Calculated properties

Calculations on a Fe atom occupying a Sc lattice site in rhombohedral barium scandium oxide (Ba₃Sc₄O₉) [R3̄m] (6c site (0, 0, 0.28)) with r2SCAN with HSE06 band edges (remark: further charges may be stable) yield a transition level above valence band (+2/+1) of 1.15 eV, a transition level below conduction band (+2/+1) of 3.80 eV, a transition level above valence band (+1/0) of 1.23 eV, a transition level below conduction band (+1/0) of 3.72 eV, a transition level above valence band (0/-1) of 3.42 eV and a transition level below conduction band (0/-1) of 1.54 eV.

With rVV10, we obtain for CsCl-type OsTi a lattice constant a of 3.115 Å. Experimentally, OsTi (Pm-3m) has a = 3.08 Å (CsCl).

With r2SCAN+U and HSE06, we obtain for monoclinic copper zinc cobalt fluoride (CuZnCoF₆) [C2/c] a highest polar longitudinal frequency of 542 cm-1.

Calculations on monoclinic potassium nickel tin oxide (K₂NiSnO₄) [C2] with r2SCAN+U yield a site moments (Ni) of 1.65 μB.